monoclinic CaB2O4 (calcium metaborate) [C2, no. 5]; DFT-r2SCAN; unit-cell volume (14 atoms) 153.0 Å³
RbWSbO6 [Ima2]; DFT-r2SCAN; cell volume 545.4 Å³; number of formula units Z 4; volume per atom 15.15 Å³
ThCr2Si2-type NpCo2Si2; DFT-PBEsol (remark: not the ground state); cell volume V (10 atoms) 140.8 Å³; volume per atom 14.08 Å³
monoclinic Hf2CoGa [P2_1/m, no. 11]; DFT-r2SCAN; cell volume V (Z = 2) 138.4 Å³
TiZrO4 [P-4m2]; DFT-PBE; cell volume (6 atoms) 65.05 Å³
orthorhombic BaNiRuGe2 [F222, no. 22]; DFT-PBEsol; conventional cell volume (20 atoms) 398.8 Å³
orthorhombic Co3Ag [Pmmn, no. 59]; DFT-HSE06; unit cell volume (8 atoms) 110.4 Å³; volume per atom 13.80 Å³
ScCu2AlO4 [P2/m]; vdW-DF-C09; cell volume V 90.62 Å³; number of atoms in the cell 8
kesterite CZGS [I-4, no. 82]; r2SCAN+rVV10; unit cell volume (16 atoms) 293.0 Å³
rhombohedral PaO2F [R-3m, no. 166]; r2SCAN+rVV10; cell volume V (hexagonal axes) 613.4 Å³; number of atoms in the cell 48; volume per atom 12.78 Å³
tetragonal ScPd5S [P4/mmm, no. 123]; DFT-HSE06; unit-cell volume 109.1 Å³; number of formula units Z 1
FrAu2CuSe2 [C2/m]; r2SCAN+D3(BJ)-ATM+SOC; unit cell volume (12 atoms) 371.2 Å³
α-cristobalite germania [P4_12_12, no. 92]; MACE-MPA-0+D3(BJ) (machine-learned potential); cell volume V (Z = 4) 178.9 Å³
hexagonal Mg3Sc3Rh2 [P-62m, no. 189]; DFT-PBEsol; unit-cell volume 154.5 Å³; number of formula units Z 1
Ru [Fm-3m]; EAM (force field); volume of the unit cell (4 atoms) 57.25 Å³; volume per atom 14.31 Å³
tetragonal U2As3Se [P4mm, no. 99]; DFT-r2SCAN; cell volume V 134.9 Å³; number of atoms in the cell 6
tetragonal CGeSi14 [P-42m, no. 111]; DFT-PBE; conventional cell volume (Z = 1) 305.3 Å³; volume per atom 19.08 Å³
trigonal Ni6Zr7S14 [P3, no. 143]; DFT-r2SCAN; unit-cell volume (Z = 1) 475.2 Å³
orthorhombic CdSe (cadmium selenide) [Cmc2_1, no. 36]; PET-OMAD-S (machine-learned potential); volume of the conventional unit cell 225.3 Å³; number of formula units Z 4
monoclinic Ca2Mg3Au2In [Cm, no. 8]; DFT-r2SCAN; unit-cell volume 379.2 Å³; number of atoms in the cell 16
monoclinic TiAgAl [P2/m, no. 10]; DFT-r2SCAN; volume of the unit cell (12 atoms) 198.4 Å³; volume per atom 16.53 Å³
orthorhombic BaZnGa [Pmma, no. 51]; DFT-r2SCAN; volume of the conventional unit cell (6 atoms) 172.5 Å³; volume per atom 28.75 Å³
orthorhombic Fe4Co3PtB4 [Amm2, no. 38]; DFT-PBEsol; cell volume V (24 atoms) 216.4 Å³; volume per atom 9.017 Å³
hexagonal Ti3FeIrGa3 [P-6, no. 174]; SevenNet-l3i5 (machine-learned potential); unit cell volume (Z = 1) 119.1 Å³